First-principles data

According to DFT (r2SCAN), tetragonal SrPdZnGa2 [I-4m2] has a resistivity times mean free path along worst axis of 13.6 ×10⁻¹⁶ Ω m².
According to DFT (r2SCAN), Sc2HfRh3Ge3 [Amm2] has a resistivity times mean free path along worst axis of 52.8 ×10⁻¹⁶ Ω m².